Simulation summary

compound, space group, system, method, maximum S²σ/τ at 300 K [×10¹⁰ W/(m K² s)], maximum S²σ/τ at 600 K [×10¹⁰ W/(m K² s)], maximum S²σ/τ at 900 K [×10¹⁰ W/(m K² s)]
K2S, Fm-3m, electrons, r2SCAN + spin-orbit coupling, 2.5, 7.0, 13